We ran DFT (r2SCAN) on KBaOsO$_{4}$ [I4mm] and found that its conventional cell volume (14 atoms) is 206.5 Å³.